First-principles data

Calculations on In6Pd3Ba2 in P-62m with r²SCAN yield an elastic constant (C11) of 87.5 GPa, an elastic constant (C12) of 48.5 GPa, an elastic constant (C13) of 37.4 GPa, an elastic constant (C33) of 80.8 GPa and an elastic constant (C44) of 15.5 GPa.